DFT results

* FeCo2B4 (space group Immm): PBEsol compression modulus 300 GPa
* LaIn2 (space group Imma), (101) surface, ending in La over 2 In: r2SCAN La surface-atom displacement along the outward normal, referenced to the slab center -0.22 Å